Calculated properties

- GaHg₂CsSe₄ (space group I222, #23): r²SCAN cell volume V 528.8 Å³, number of formula units Z 2, volume per atom 33.05 Å³
- TiS₂ (space group Pbcn, #60): r²SCAN cell volume V 230.1 Å³, number of formula units Z 4, volume per atom 19.17 Å³
- TiMo (space group Pm3̄m, #221): TM cell volume V 31.26 Å³, number of formula units Z 1
- Zr₃Mg (space group Pmm2, #25): r2SCAN+SOC cell volume V 91.74 Å³, number of formula units Z 1
- AgPt₇ (space group Fm3̄m, #225): BEEF-vdW cell volume V (Z = 4) 515.6 Å³
- CaMg₂BN₃ (space group P6₃/mmc, #194): MACE-MPA-0 (machine-learned potential) cell volume V 202.8 Å³, number of formula units Z 2
- Al₃Fe₂Si (space group Fd3̄m, #227): r²SCAN cell volume V 1235 Å³, number of formula units Z 16
- Ti₈La₇SrSb₈O₄₈ (space group P1, #1): HSE cell volume V (72 atoms) 980.6 Å³